Calculated properties

| compound | symmetry | case | method | result |
|---|---|---|---|---|
| CaMg5Ag2 | Immm | - | r2SCAN | average QTAIM atomic volume of Ca 16.9 Å³; average QTAIM atomic volume of Mg 13.3 Å³; average QTAIM atomic volume of Ag 51.8 Å³ |
| ordered MgSn0.5Si0.5As2 | I-4 | P substitutional on Si (P_Si) | r2SCAN+rVV10 with HSE06 band edges | free-to-bound emission linewidth at 300 K (hole capture in charge state 0) 0.25 eV |